DFT results

## Ba2MgAu3Sb4 (space group P-4m2)
r2SCAN+rVV10 results
density of states at the Fermi energy including spin-orbit interaction: 0.14 per eV per atom

## Mg2Ag3Au2 (space group C2/m)
r2SCAN results
density of states at the Fermi energy including spin-orbit interaction: 0.25 per eV per atom

## Ti8NbBi2 (space group C2/m)
r2SCAN results
density of states at the Fermi energy including spin-orbit interaction: 0.44 per eV per atom

## Hf3Ni3PdAs4 (space group Pm)
r2SCAN results
density of states at the Fermi energy including spin-orbit interaction: 0.10 per eV per atom

## TaV3C2As2 (space group P3m1)
r2SCAN results
density of states at the Fermi energy including spin-orbit interaction: 0.49 per eV per atom

## NdPt2Ge2 (space group I4/mmm)
r2SCAN results
density of states at the Fermi energy including spin-orbit interaction: 0.51 per eV per atom

## Ta2MnRu3 (space group P4/mmm)
r2SCAN results
density of states at the Fermi energy including spin-orbit interaction: 0.30 per eV per atom
spin-orbit-corrected cohesive energy E_coh: 6.53 eV/atom

## HfRhIr2 (space group P4/mmm)
r2SCAN results
density of states at the Fermi energy including spin-orbit interaction: 0.69 per eV per atom
spin-orbit-corrected cohesive energy E_coh: 6.84 eV/atom

## Mn2Pd4Pt3 (space group C2/m)
r2SCAN results
density of states at the Fermi energy including spin-orbit interaction: 0.84 per eV per atom

## MnPt8Al2 (space group C2/m)
r2SCAN results
density of states at the Fermi energy including spin-orbit interaction: 0.63 per eV per atom
spin-orbit-corrected cohesive energy E_coh: 5.29 eV/atom

## RuSb2O6 (space group P42/mnm)
r2SCAN results
density of states at the Fermi energy including spin-orbit interaction: 0.31 per eV per atom

## BiGe4Te5 (space group Immm)
r2SCAN+rVV10 results
density of states at the Fermi energy including spin-orbit interaction: 0.21 per eV per atom